Crystal & Space group & Theory & Result \\
\hline
scandium iron oxide ScFeO$_{3}$ & No. 62 & MACE-MPA-0 (machine-learned potential) & conventional cell volume 215.3 Å³; number of formula units Z 4 \\
ZrNbSi2 & P21/m & r2SCAN+SOC & unit cell volume 131.6 Å³; number of formula units Z 2 \\
PbTiO3 & R3m & PET-OMat-S (machine-learned potential) & volume of the conventional unit cell (hexagonal axes, Z = 3) 194.2 Å³; volume per atom 12.95 Å³ \\
ScPd$_{4}$Ga intermetallic & No. 12 & DFT-r2SCAN & unit cell volume (12 atoms) 185.9 Å³ \\
Al4GeO8 & C2/m & DFT-r2SCAN & unit cell volume 256.9 Å³; number of atoms in the cell 26 \\
dhcp Co & - & DFT-PBEsol & cell volume V (4 atoms) 41.56 Å³; volume per atom 10.39 Å³ \\
HfZrSi2O8 & I-4m2 & SCAN & volume of the conventional unit cell 258.0 Å³; number of atoms in the cell 24 \\
titanium silicide Ti$_{5}$Si & No. 65 & DFT-r2SCAN & unit cell volume 193.4 Å³; number of atoms in the cell 12 \\
Ba2HFI2 & P-4m2 & PET-MAD-S 1.6+D3(BJ) (machine-learned potential) & unit cell volume 170.3 Å³; number of formula units Z 1 \\
lead magnesium oxide PbMg$_{2}$O$_{4}$ & No. 74 & DFT-r2SCAN & unit cell volume (28 atoms) 344.7 Å³ \\
ErNi4B & P6/mmm & DFT-r2SCAN & unit cell volume (Z = 2) 143.3 Å³ \\
Hf2TaC2N & P3m1 & DFT-r2SCAN & unit cell volume 70.67 Å³; number of formula units Z 1; volume per atom 11.78 Å³ \\